Simulation summary

1. scandium chromium sulfide (ScCrS3) (R-3): HSE06 calculated least direct gap 2.04 eV
2. barium strontium cobalt oxide (BaSrCoO4) (P21/m): r²SCAN+U field gradient Vzz (Ba) -8.30 ×10²¹ V/m², field gradient's asymmetry (Ba) 0.27, quadrupole coupling size (Ba) 47.4 MHz, highest NQR line (Ba) 24.0 MHz, field gradient Vzz (Sr) -6.76 ×10²¹ V/m², field gradient's asymmetry (Sr) 0.63
3. C5N4 (R3c), at 3 GPa: r²SCAN+D3(BJ) (remark: doubtful) hole mass (harmonic mean over directions) 2.376 m_e
4. zinc manganese chromium sulfide (ZnMn3Cr8S16) (R3m): r²SCAN mean on site force constant (Zn) 96 N/m, mean on site force constant (Mn) 121 N/m, mean on site force constant (Cr) 195 N/m, mean on site force constant (S) 151 N/m
5. NbVZn4 intermetallic (F-43m): r²SCAN log moment slope with log volume 7.01, hydrostatic bulk modulus 117 GPa
6. BaAgTeBr (P4/nmm): HSE06 calculated band gap 1.60 eV
7. chromium germanium carbide MAX phase (P63/mmc): r²SCAN mean Bader basin volume (Cr) 9.3 Å³, mean Bader basin volume (Ge) 18.7 Å³, mean Bader basin volume (C) 10.4 Å³
8. Tl2MgGeCl6 (R-3): r²SCAN+rVV10 calculated band gap 3.63 eV
9. lanthanum zirconium germanide (LaZrGe) (I4/mmm): LDA density of states within about 0.4 eV of the Fermi level 1.267 states/eV per atom
10. HfRh2Si2 (I4/mmm): r²SCAN reflectance (450 nm) 44 %, reflectance (550 nm) 53 %, reflectance (633 nm) 59 %, reflectance (650 nm) 60 %
11. C14 Laves phase TiFe2 (P63/mmc): r²SCAN energy of the cheapest swap of two unlike atoms 1.16 eV
12. ruthenium palladium nickel germanide (RuPd2NiGe2) (P-4m2), under uniaxial strain of +1% in the [001] direction: LDA density of states within about 0.2 eV of the Fermi level 0.782 states/eV per atom